Task: estimate the rVV10 result for HfTiS$_6$ (Pm).
Answer: volume of the conventional unit cell 160.8 Å³, number of formula units Z 1 and volume per atom 20.10 Å³

Task: estimate the PBE result for Mg$_3$Cd$_3$Se$_4$S$_2$ (Cm).
Answer: volume of the conventional unit cell (24 atoms) 648.3 Å³

Q: What does PET-MAD-S 1.6 (machine-learned potential) give for NaLiGeF$_6$ (P312)?
A: The volume of the conventional unit cell is 106.3 Å³ and the number of atoms in the cell is 9.

Task: estimate the PBEsol result for ScAgIn$_2$ (Fm$\bar{3}$m).
Answer: volume of the conventional unit cell (Z = 4) 327.2 Å³

Q: What does PET-OMAD-S (machine-learned potential) give for MgCd$_4$S$_3$Se$_2$ (R3m)?
A: The volume of the conventional unit cell (hexagonal axes) is 769.8 Å³, the number of atoms in the cell is 30 and the volume per atom is 25.66 Å³.

Task: estimate the PET-MAD-S 1.6 (machine-learned potential) result for In$_3$Ga$_2$AlN$_6$ (P3m1).
Answer: volume of the conventional unit cell 159.2 Å³ and number of atoms in the cell 12

Q: What does HSE06 give for InGaSe$_3$ (Cc)?
A: The volume of the conventional unit cell is 556.2 Å³ and the number of formula units Z is 4.

Task: estimate the r2SCAN result for geikielite (MgTiO3) (R-3).
Answer: volume of the conventional unit cell (hexagonal axes, 30 atoms) 306.0 Å³